Computed values

Formula & Space group & System & Theory & Remark & Result \\
\hline
MgHgSi2P4 & I-4 & Co on Mg's site & HSE06 & - & transition level above valence band (0/-1) 1.72 eV; transition level below conduction band (0/-1) 0.48 eV \\
Ra$_2$In$_2$O$_5$ & Ima2, #46 & indium on the radium site & HSE06 & - & transition level above valence band (+1/0) 1.87 eV; transition level below conduction band (+1/0) 0.01 eV \\
thulium titanate (Tm$_2$Ti$_2$O$_7$) & Fd$\bar{3}$m, #227 & manganese replacing titanium & HSE06 & 4f levels left out & transition level above valence band (-1/-2) 3.21 eV; transition level below conduction band (-1/-2) 1.20 eV \\
monoclinic HfO2 & P21/c & La on Hf's site next to La on Hf's site & r2SCAN & the host may rearrange around La_Hf–La_Hf(0) & transition level above valence band (0/-2) 0.43 eV \\
YZnPO & R-3m & V on Zn's site & r²SCAN with HSE06 band edges & - & transition level above valence band (-1/-2) 1.80 eV; transition level below conduction band (-1/-2) 0.24 eV \\
MgP$_2$ & P4$_3$2$_1$2, #96 & silicon replacing phosphorus, Wyckoff 8b, (x, y, z) = (0.2, 0.72, 0.44) & DD-RSH-CAM & - & transition level above valence band (+1/0) 0.58 eV; transition level below conduction band (+1/0) 1.83 eV; transition level above valence band (0/-1) 1.36 eV; transition level below conduction band (0/-1) 1.06 eV \\
CdPdF6 & R-3 & F vacancy & r²SCAN with HSE06 band edges & - & transition level above valence band (+1/0) 1.56 eV; transition level below conduction band (+1/0) 2.52 eV; transition level above valence band (0/-1) 3.68 eV; transition level below conduction band (0/-1) 0.41 eV \\
Ba$_2$Ge & Pnma, #62 & arsenic replacing germanium & HSE06 & further charges may be stable & transition level above valence band (+1/0) 0.31 eV; transition level below conduction band (+1/0) 0.00 eV \\
AgIn(SO4)2 & C2/m & Sn on In's site & r²SCAN with HSE06 band edges & - & transition level above valence band (+1/-1) 2.48 eV; transition level below conduction band (+1/-1) 1.83 eV \\
Bi$_2$S$_6$O$_{21}$ & P$\bar{1}$, #2 & interstitial hydrogen atom & r²SCAN+rVV10 with HSE06 band edges & - & transition level above valence band (+1/-1) 3.22 eV; transition level below conduction band (+1/-1) 2.80 eV \\
ordered Cd$_{0.5}$Zn$_{0.5}$S & P$\bar{4}$m2, #115 & zinc-site vacancy & HSE06 & further charges may be stable & transition level above valence band (+2/0) 0.64 eV; transition level below conduction band (+2/0) 1.90 eV; transition level above valence band (0/-2) 1.07 eV; transition level below conduction band (0/-2) 1.47 eV \\
SrTeSe$_2$ & Pm, #6 & interstitial hydrogen atom & r²SCAN+rVV10 with HSE06 band edges & - & transition level above valence band (+1/0) 0.93 eV; transition level below conduction band (+1/0) 0.01 eV \\